DFT results

| Formula | Space group | expt. | Theory | Result |
|---|---|---|---|---|
| orthorhombic Mo₂MgO₅ | Cmcm | - | r2SCAN+U | average Mg vibrational frequency ω_av 306 1/cm; average Mo vibrational frequency ω_av 248 1/cm; average O vibrational frequency ω_av 438 1/cm |
| wolframite nickel tungsten oxide | - | formation enthalpy = -1128.4 kJ/mol (298 K) | PBE0 | enthalpy of formation -1.97 eV/atom |